Task: estimate the r²SCAN result for tetragonal Au4CaHf (space group P4/mmm, #123).
Answer: reflectance (450 nm) 46 %, reflectance (550 nm) 38 %, reflectance (633 nm) 49 % and reflectance (650 nm) 52 %

Q: What does OFR2 give for Cu2FeSiSe4 (space group Fmm2)?
A: The net moment is 0.00 μB per atom.

Task: estimate the SevenNet-0 (machine-learned potential) result for rhombohedral F6In2RbY (space group R3, #146).
Answer: lowest optical phonon at the zone centre (negative if imaginary) 36.84 cm⁻¹

Q: What does r2SCAN+U give for cubic NbO7V2 (space group Pa-3, #205)?
A: The mean Bader basin volume (Nb) is 9.2 Å³, the mean Bader basin volume (V) is 8.1 Å³ and the mean Bader basin volume (O) is 18.2 Å³.

Task: estimate the r²SCAN result for CuSeO4 (space group C2/c).
Answer: effective density of valence states at 300 K 5.6e+19 per cm³, distance to the next valence band of its spin 0.37 eV and distance to the valence top of the other spin 0.59 eV

Task: estimate the r²SCAN result for orthorhombic BBiTi3 (space group Cmcm, #63).
Answer: states at the Fermi level 0.68 per eV per atom

Q: What does HSE06 give for Lu2InGaN4 (space group Amm2)?
A: The lowest optical phonon at the zone centre (negative if imaginary) is 70.68 cm⁻¹.

Task: estimate the r²SCAN result for AgPd2F6 (space group P42/mnm).
Answer: density 5.63 g/cm³

Q: What does r²SCAN give for tetragonal Ga8RuU2 (space group P4/mmm, #123)?
A: The absorption of a small sphere in water (400 to 700 nm) is 13 μm²/μm³ and the absorption of a small sphere in water (700 to 1350 nm) is 4.5 μm²/μm³.

Task: estimate the r2SCAN+rVV10 result for a film of Pt2B(0001) on MgCN2(11-20) (remark: this method failed a lab check: work of separation).
Answer: work of separation 1.20 J/m²

Q: What does r²SCAN give for monoclinic LaO6RuSr2 (space group C2/m, #12)?
A: The nearest neighbours (Ru–O) is 1.96 Å, the nearest neighbours (La–O) is 2.35 Å and the nearest neighbours (Sr–O) is 2.55 Å.

Task: estimate the r²SCAN result for tetragonal Pt2Si2Tb (space group I4/mmm, #139).
Answer: states at Fermi level with spin-orbit coupling 0.51 per eV per atom

Task: estimate the r2SCAN+rVV10 result for tetragonal BCoY (space group P4/nmm, #129).
Answer: field gradient Vzz (Y) -8.55 ×10²¹ V/m², field gradient's asymmetry (Y) 0.00, field gradient Vzz (Co) 1.59 ×10²¹ V/m², field gradient's asymmetry (Co) 0.00, quadrupole coupling size (Co) 16.1 MHz and highest NQR line (Co) 3.45 MHz

Q: What does r²SCAN give for triclinic AgAsO6U (space group P-1, #2)?
A: The energy above hull is 0.0 meV/atom, the cohesive energy is 5.16 eV/atom, the density is 5.84 g/cm³ and the formation energy with spin-orbit coupling is -2.037 eV/atom.

Q: What does PBEsol give for cubic P4Sn3 (space group P-43m, #215)?
A: The elastic constant C44 is 38.30 GPa, the Poisson's ratio (Hill average) is 0.224, the longitudinal speed of sound in a polycrystal is 4.184 km/s, the transverse speed of sound in a polycrystal is 2.495 km/s and the elastic Debye temperature is 284.3 K.

Q: What does PBEsol give for trigonal OZr2 (space group P-3m1, #164)?
A: The elastic Debye temperature is 471.3 K.